KNa<sub>2</sub>CuO<sub>2</sub> [I4mm, No. 107]; DFT-r2SCAN; calculated smallest valence-to-conduction band separation at the same k-point 2.35 eV